Within PBEsol+DMFT at 600 K with a fixed double counting, L12 Fe<sub>3</sub>Ga [Pm-3m] is found to have a minimum of the magnetic-ion character at the VBM and at the CBM (DMFT, 0 if gapless or if the gap is set by a wide band) of 0.00 % and an average long-lived magnetic moment of the Fe atoms from DMFT of 1.75 μB.
Ni<sub>5</sub>Pt<sub>2</sub> [C2/m] was studied in r2SCAN+DMFT at 600 K with a fixed double counting, where its minimum of the magnetic-ion character at the VBM and at the CBM (DMFT, 0 if gapless or if the gap is set by a wide band) equals 0.00 %.
Within PBEsol+DMFT at 600 K, Cu2Mg3O5 [C2] is found to have a minimum of the magnetic-ion character at the VBM and at the CBM (DMFT, 0 if gapless or if the gap is set by a wide band) of 58 %.
Within PBEsol+DMFT at 600 K with a fixed double counting, Ti<sub>3</sub>NbIn<sub>2</sub>C<sub>2</sub> [P3m1] (double counting: fixed, bands: pbesol, kelvin: 600) is found to have a minimum of the magnetic-ion character at the VBM and at the CBM (DMFT, 0 if gapless or if the gap is set by a wide band) of 0.00 %.
Within r2SCAN+DMFT at 600 K, MnV<sub>11</sub>N<sub>6</sub>H<sub>2</sub> [Pm] (double counting: following, bands: r2scan, kelvin: 600) is found to have a minimum of the magnetic-ion character at the VBM and at the CBM (DMFT, 0 if gapless or if the gap is set by a wide band) of 0.00 %.
CaNiPd<sub>6</sub> [Fm-3m] (double counting: fixed, bands: r2scan, kelvin: 600) was studied in r2SCAN+DMFT at 600 K with a fixed double counting, where its minimum of the magnetic-ion character at the VBM and at the CBM (DMFT, 0 if gapless or if the gap is set by a wide band) equals 0.00 %.
Within r2SCAN+DMFT at 600 K with a fixed double counting, CaTi<sub>2</sub>Ir<sub>2</sub> [I4/mmm] is found to have a minimum of the magnetic-ion character at the VBM and at the CBM (DMFT, 0 if gapless or if the gap is set by a wide band) of 0.00 %.
Within r2SCAN+DMFT at 600 K, WTc<sub>2</sub>O<sub>7</sub> [I-4m2] (double counting: following, bands: r2scan, kelvin: 600) is found to have a minimum of the magnetic-ion character at the VBM and at the CBM (DMFT, 0 if gapless or if the gap is set by a wide band) of 0.00 %.
Within PBEsol+DMFT at 600 K, Hg<sub>2</sub>Ni<sub>2</sub>O<sub>7</sub> [Fd-3m] (double counting: following, bands: pbesol, kelvin: 600) is found to have a minimum of the magnetic-ion character at the VBM and at the CBM (DMFT, 0 if gapless or if the gap is set by a wide band) of 0.00 %.
Within PBEsol+DMFT at 600 K with U = 7.2 eV and a fixed double counting, Fe<sub>9</sub>Al<sub>13</sub>Ge<sub>2</sub> [C2/m] (u: 7.2, double counting: fixed, bands: pbesol, kelvin: 600) is found to have a minimum of the magnetic-ion character at the VBM and at the CBM (DMFT, 0 if gapless or if the gap is set by a wide band) of 0.00 %.
MnFePd<sub>2</sub> [P4/mmm] (double counting: fixed, bands: pbesol, kelvin: 600) was studied in PBEsol+DMFT at 600 K with a fixed double counting, where its minimum of the magnetic-ion character at the VBM and at the CBM (DMFT, 0 if gapless or if the gap is set by a wide band) equals 0.00 % and its average long-lived magnetic moment of the Mn atoms from DMFT equals 3.92 μB.
CaSc<sub>2</sub>Rh<sub>3</sub> [P4/mmm] was studied in PBEsol+DMFT at 600 K with a fixed double counting, where its minimum of the magnetic-ion character at the VBM and at the CBM (DMFT, 0 if gapless or if the gap is set by a wide band) equals 0.00 %.